Task: estimate the HSE06 result for rhombohedral LiCuTiO3 [R3c].
Answer: theoretical minimum direct band gap 2.86 eV, calculated density 4.87 g/cm³ and energy relative to competing phases 255 meV per atom

Task: estimate the r²SCAN+D3(BJ) result for triclinic C10H6Cl2AuI4N2 [P-1].
Answer: volume per atom 17.8 Å^3/atom

Q: What does r²SCAN+U give for rhombohedral CsCrF6 [R-3m]?
A: The DOS effective mass md* of the conduction band is 15 m_0, the Nc at 300 K is 1.5e+21 cm^-3, the separation between the lowest conduction band and the next one of the same spin is 0.00 eV, the energy separation to the opposite-spin conduction band minimum is 0.87 eV, the effective hole mass is 16 m_0 and the mh* (DOS) is 14 m_0.

Q: What does r2SCAN give for monoclinic MoAs4 [C2/c]?
A: The average Bader volume per Mo atom is 16.1 Å³ and the average Bader volume per As atom is 20.7 Å³.